Simulation summary

Q: What does DFT-r2SCAN give for cubic Ba3 N1 Na1 (Pm-3m)?
A: The volume of the unit cell is 191.4 Å³, the number of formula units Z is 1 and the volume per atom is 38.27 Å³.

Task: estimate the PBE0 result for fluorite CaF2.
Answer: volume of the unit cell 163.2 Å³, number of formula units Z 4 and volume per atom 13.60 Å³

Q: What does DFT-r2SCAN give for orthorhombic In2 O8 Pa1 V1 (Cmmm)?
A: The volume of the unit cell (Z = 2) is 302.2 Å³.

Task: estimate the revPBE result for hexagonal CdSe.
Answer: volume of the unit cell (Z = 2) 122.1 Å³

Task: estimate the DFT-HSE06 result for rhombohedral Hf5 S3 Zr1 (R3).
Answer: volume of the unit cell (hexagonal axes, Z = 3) 524.5 Å³

Q: What does MACE-MPA-0 (machine-learned potential) give for Ca2Ag2CuNi7 (Pm)?
A: The volume of the unit cell is 173.3 Å³ and the number of formula units Z is 1.

Task: estimate the MACE-MPA-0 (machine-learned potential) result for trigonal Hf3 V2 (P3m1).
Answer: volume of the unit cell (10 atoms) 190.8 Å³

Q: What does DFT-r2SCAN give for Si7C (P-4m2)?
A: The volume of the unit cell is 138.9 Å³ and the number of formula units Z is 1.

Q: What does rev-vdW-DF2 give for AuPb2Sn2 (Ccc2)?
A: The volume of the unit cell (20 atoms) is 584.6 Å³.

Q: What does r²SCAN+rVV10 give for monoclinic I6 Li1 Rb2 V1 (C2/m)?
A: The volume of the unit cell (Z = 2) is 746.6 Å³.

Task: estimate the DFT-PBE result for alpha′-Ag3In.
Answer: volume of the unit cell (4 atoms) 76.03 Å³

Task: estimate the SevenNet-0 (machine-learned potential) result for Ga2AlN3 (P63mc).
Answer: volume of the unit cell (Z = 2) 136.2 Å³ and volume per atom 11.35 Å³

Q: What does DFT-PBEsol give for tetragonal Co3 Fe2 Ir1 Ti6 (I4mm)?
A: The volume of the unit cell is 312.0 Å³ and the number of atoms in the cell is 24.

Q: What does SevenNet-0 (machine-learned potential) give for tetragonal O6 Sr2 Ti1 Zr1 (P4/mmm)?
A: The volume of the unit cell is 136.1 Å³ and the number of formula units Z is 1.

Task: estimate the DFT-r2SCAN result for monoclinic As1 P1 Sb1 Y3 (C2/m).
Answer: volume of the unit cell 618.3 Å³, number of atoms in the cell 24 and volume per atom 25.76 Å³

Task: estimate the DFT (LDA) result for tetragonal Al2 Be1 N4 Si1 (I-42m).
Answer: volume of the unit cell 148.4 Å³ and number of atoms in the cell 16

Task: estimate the DFT (LDA) result for orthorhombic Hf1 Ni1 Ru1 Si2 (Cccm).
Answer: volume of the unit cell 278.1 Å³ and number of atoms in the cell 20

Task: estimate the DFT-r2SCAN result for rhombohedral Al6 Au2 Co5 (R-3m).
Answer: volume of the unit cell (hexagonal axes) 499.6 Å³ and number of formula units Z 3

Q: What does Stillinger-Weber (force field) give for Cd4ZnSe5 (R3m)?
A: The volume of the unit cell (hexagonal axes) is 797.5 Å³ and the number of formula units Z is 3.

Q: What does r²SCAN+U+rVV10 give for monoclinic Bi1 F6 Mn1 (P2_1)?
A: The volume of the unit cell is 207.8 Å³, the number of atoms in the cell is 16 and the volume per atom is 12.99 Å³.

Task: estimate the PET-OMat-S (machine-learned potential) result for tetragonal Al1 Ni2 Ti2 (P4/mbm).
Answer: volume of the unit cell (10 atoms) 140.0 Å³

Task: estimate the DFT-r2SCAN result for Zr2V3Rh (R-3m).
Answer: volume of the unit cell (hexagonal axes) 296.6 Å³ and number of formula units Z 3

Task: estimate the PET-OMAD-S (machine-learned potential) result for orthorhombic Al1 Ba1 Cu1 S3 (Cmcm).
Answer: volume of the unit cell 467.8 Å³ and number of atoms in the cell 24

Q: What does DFT-r2SCAN give for cubic ordered CaSe0.75S0.25 (Pm-3m)?
A: The volume of the unit cell (8 atoms) is 203.6 Å³.

Q: What does DFT-PBEsol give for Ca2LaN2 (C2/m)?
A: The volume of the unit cell (10 atoms) is 216.2 Å³.

Q: What does DFT-PBEsol give for tetragonal O6 Pb2 Ti1 Zr1 (I4mm)?
A: The volume of the unit cell is 266.0 Å³ and the number of atoms in the cell is 20.

Q: What does r²SCAN+rVV10 give for monoclinic CuC3N4H5S (P2_1/c)?
A: The volume of the unit cell (Z = 4) is 565.6 Å³ and the volume per atom is 10.10 Å³.

Q: What does r²SCAN+rVV10 give for triclinic Bi1 Br8 Cs1 Sn2 (P-1)?
A: The volume of the unit cell (Z = 1) is 437.8 Å³.

Task: estimate the MACE-MPA-0 (machine-learned potential) result for rhombohedral Al1 Sb6 Y5 (R3).
Answer: volume of the unit cell (hexagonal axes) 1292 Å³, number of formula units Z 3 and volume per atom 35.88 Å³

Task: estimate the DFT-r2SCAN result for monoclinic Au3 S3 Sc3 Se1 Te2 (Cm).
Answer: volume of the unit cell (Z = 2) 572.4 Å³ and volume per atom 23.85 Å³

Task: estimate the DFT-HSE06 result for cubic In1 Ni2 Ti1 (Fm-3m).
Answer: volume of the unit cell (Z = 4) 223.0 Å³

Task: estimate the MACE-MPA-0 (machine-learned potential) result for rhombohedral Al1 Ca4 Zn2 (R-3m).
Answer: volume of the unit cell (hexagonal axes, 21 atoms) 593.1 Å³